Q: What does PBEsol give for KCaBr3 [R-3]?
A: The unit cell volume (hexagonal axes, 30 atoms) is 1057 Å³.

Task: estimate the r2SCAN+SOC result for Cd3HgS3Se [Amm2].
Answer: volume of the conventional unit cell 420.6 Å³, number of formula units Z 2 and volume per atom 26.29 Å³

Task: estimate the vdW-DF3-opt1 result for HfTiTe6 [Pm].
Answer: unit cell volume 220.2 Å³, number of formula units Z 1 and volume per atom 27.52 Å³

Task: estimate the HSE06 result for YNi4In [F-43m].
Answer: volume of the unit cell 341.9 Å³ and number of formula units Z 4

Task: estimate the SevenNet-l3i5 (machine-learned potential) result for CoNi3V8 [Pm-3m].
Answer: cell volume V 168.7 Å³, number of atoms in the cell 12 and volume per atom 14.06 Å³

Q: What does PET-OMat-S (machine-learned potential) give for MoWO5 [Amm2]?
A: The cell volume V is 197.2 Å³ and the number of formula units Z is 2.

Q: What does r2SCAN give for Na2Ba2B10O17(OH)2 [C2]?
A: The volume of the conventional unit cell is 712.6 Å³ and the number of formula units Z is 2.

Q: What does PET-MAD-S 1.6 (machine-learned potential) give for TaMoN2 [C2/m]?
A: The cell volume (24 atoms) is 250.1 Å³.

Q: What does r2SCAN+rVV10 give for Cs4AgSb2Cl12 [R-3m]?
A: The volume of the unit cell (hexagonal axes, Z = 3) is 1724 Å³ and the volume per atom is 30.24 Å³.

Task: estimate the PBEsol result for Mg2CdZn2S5 [Imm2].
Answer: unit cell volume (20 atoms) 431.1 Å³

Q: What does PET-MAD-S 1.6 (machine-learned potential) give for BaPbCl4 [P4/mmm]?
A: The volume of the conventional unit cell is 184.3 Å³, the number of atoms in the cell is 6 and the volume per atom is 30.72 Å³.

Task: estimate the PBE result for cubic AlP.
Answer: unit cell volume (Z = 4) 167.5 Å³